First-principles data

At the DFT (r2SCAN) level, NaAmNb4O12 (space group I4/mmm) shows a theoretical fundamental gap including spin–orbit effects of 0.25 eV.
At the hybrid DFT (HSE06) level, Li8Hf3TiN8 (space group P3m1) shows a theoretical fundamental gap including spin–orbit effects of 2.37 eV.
At the DFT (r2SCAN) level, MgCuAu14 (space group P4/mmm) shows a theoretical fundamental gap including spin–orbit effects of 0.00 eV.
According to DFT (r2SCAN), Pd3Pt12Zn (space group P4/mmm) has a theoretical fundamental gap including spin–orbit effects of 0.00 eV.
At the DFT (r2SCAN) level, barium iridate (BaIrO3) (space group Cmcm) shows a theoretical fundamental gap including spin–orbit effects of 0.00 eV. Experiment gives BaIrO3 (9R, C2/m) an optical gap of 0.15 eV (single crystal, approximate, gap opening below the 180 K magnetic transition).
According to hybrid DFT (HSE06), GaMo3Te3 (space group P63/m) has a theoretical fundamental gap including spin–orbit effects of 0.00 eV.
According to DFT (r2SCAN), Au4Sn2GeBi (space group I4/mmm) has a theoretical fundamental gap including spin–orbit effects of 0.00 eV.
At the DFT (r2SCAN) level, HgZn2O3 (space group Fdd2) shows a theoretical fundamental gap including spin–orbit effects of 0.00 eV.
According to hybrid DFT (HSE06), Li4FeSbPo2O12 (space group P1) has a theoretical fundamental gap including spin–orbit effects of 1.76 eV.
At the hybrid DFT (HSE06) level, a random substitutional alloy of Ag0.312Cu2.688PS4 (space group Pmn21) shows a theoretical fundamental gap including spin–orbit effects of 2.28 eV, a theoretical direct gap E_g^dir of 2.33 eV and a theoretical band gap bowing parameter of 0.20 eV.
According to hybrid DFT (HSE06), a random substitutional alloy of Ba2Sn0.889Zr0.111O4 (space group I4/mmm) has a theoretical fundamental gap including spin–orbit effects of 4.52 eV and a theoretical direct gap E_g^dir of 4.85 eV.
At the DFT (r2SCAN) level, Sc2WRuC3 (space group Cm) shows a theoretical fundamental gap including spin–orbit effects of 0.00 eV.
At the DFT (r2SCAN) level, Ti5Fe4Pt (space group P4/mmm) shows a theoretical fundamental gap including spin–orbit effects of 0.00 eV.
According to r²SCAN+rVV10, Sr6IrN (space group C2/m) has a theoretical fundamental gap including spin–orbit effects of 0.00 eV.
According to DFT (r2SCAN), Li6Ir2Ga (space group R-3m) has a theoretical fundamental gap including spin–orbit effects of 0.00 eV.
According to DFT (r2SCAN), La3IrPd (space group P-1) has a theoretical fundamental gap including spin–orbit effects of 0.00 eV.
According to DFT (r2SCAN), SrCaLa2Pt (space group P4/mmm) has a theoretical fundamental gap including spin–orbit effects of 0.00 eV.
At the r²SCAN+rVV10 level, V4SbTe8 (space group F-43m) shows a theoretical fundamental gap including spin–orbit effects of 0.00 eV.
At the r²SCAN+rVV10 level, Y4PTe2Se (space group P2/m) shows a theoretical fundamental gap including spin–orbit effects of 0.00 eV.
At the hybrid DFT (HSE06) level, Sr2Cu4AuAs3 (space group P-4m2) shows a theoretical fundamental gap including spin–orbit effects of 0.00 eV.
According to DFT (r2SCAN), SrNi2Sn2 (space group Fddd) has a theoretical fundamental gap including spin–orbit effects of 0.00 eV.
At the DFT (r2SCAN) level, CaLaPtCu (space group Amm2) shows a theoretical fundamental gap including spin–orbit effects of 0.00 eV.
At the hybrid DFT (HSE06) level, Na2CaSnTe4 (space group P2/m) shows a theoretical fundamental gap including spin–orbit effects of 0.00 eV.
At the r²SCAN+rVV10 level, Ti2PdBi (space group P-3m1) shows a theoretical fundamental gap including spin–orbit effects of 0.00 eV.